Within DFT-r2SCAN, orthorhombic Zr₃Mn₆P₅ [Pmmn, No. 59] is found to have a magnetic moment of 3.69 μB per formula unit.